{"compound": "PtNi2CuCo4", "space_group": "P4mm", "method": "DFT-LDA", "remark": "doubtful: it includes the strain energy of another functional's geometry", "E_f [eV per atom]": 0.11}
{"compound": "Mg3SeTe2", "space_group": "I-4m2", "method": "PET-MAD-S 1.6 (machine-learned potential)", "E_f [eV per atom]": -1.20}
{"compound": "MoVTe4", "space_group": "Cm", "system": "ultrathin sheet, 1 layer", "method": "mBEEF", "remark": "doubtful: it includes the strain energy of another functional's geometry", "E_f [eV per atom]": -0.31}
{"compound": "Cd2PbS3", "space_group": "P6_3mc", "method": "r2SCAN+rVV10", "E_f [eV per atom]": -0.69}
{"compound": "LuCo", "space_group": "Pm-3m", "method": "PET-OMat-S (machine-learned potential)", "E_f [eV per atom]": -0.26}
{"compound": "C13H10Cl2N2O", "space_group": "P-1", "method": "r2SCAN+rVV10", "E_f [eV per atom]": -0.09}
{"compound": "LiTl3U2S6", "space_group": "C2/m", "method": "r2SCAN+rVV10", "E_f [eV per atom]": -1.28}
{"compound": "Sc4SiTe3", "space_group": "Pm-3m", "method": "r2SCAN+rVV10", "E_f [eV per atom]": -1.16}
{"compound": "NpOCl", "space_group": "R-3m", "method": "r2SCAN+rVV10", "E_f [eV per atom]": -3.09}
{"compound": "Sc3AsSe6", "space_group": "P-1", "method": "r2SCAN+rVV10", "E_f [eV per atom]": -1.51}
{"compound": "HfZrSe2Te2", "space_group": "C2/m", "method": "rev-vdW-DF2", "remark": "doubtful: it includes the strain energy of another functional's geometry", "E_f [eV per atom]": -1.09}
{"compound": "LaAg2AlIn", "space_group": "I4mm", "system": "1 + 1 superlattice", "method": "PET-OMat-S (machine-learned potential)", "E_f [eV per atom]": -0.33}
{"compound": "Mo3PN4", "space_group": "R3m", "method": "r2SCAN+rVV10", "E_f [eV per atom]": -0.62}
{"compound": "UPuNiPt", "space_group": "F-43m", "method": "r2SCAN meta-GGA", "E_f [eV per atom]": -0.54}
{"compound": "MgTiTe", "space_group": "P3m1", "method": "r2SCAN+rVV10", "E_f [eV per atom]": -0.56}
{"compound": "BaCaPF", "space_group": "P4/nmm", "method": "DFT (PBEsol)", "E_f [eV per atom]": -2.11}